Simulation summary

compound; space group; theory; result
Sr3Fe2Sc2As2O5; I4/mmm; r2SCAN meta-GGA; "conventional cell volume 451.6 Å³; number of formula units Z 2"
Zn2CdMgSe4; I-42m; AM05; "volume of the conventional unit cell 397.5 Å³; number of atoms in the cell 16"
Al2ScCNO; R-3m; MACE-MPA-0+D3(BJ) (machine-learned potential); "unit cell volume (hexagonal axes) 396.8 Å³; number of atoms in the cell 36; volume per atom 11.02 Å³"
Mn2AlB4; Immm; r2SCAN meta-GGA; cell volume V (Z = 2) 117.5 Å³
MoLi2F6; P312; DFT (PBEsol); "conventional cell volume 100.5 Å³; number of atoms in the cell 9"
δ-TaN; -; DFT (PBE); volume of the unit cell (8 atoms) 86.11 Å³
AgInAu2Sn; P3m1; SevenNet-0 (machine-learned potential); unit cell volume (5 atoms) 112.6 Å³
Ga2Sr2Ge; C2/m; PET-MAD-S 1.6 (machine-learned potential); unit cell volume (Z = 4) 540.8 Å³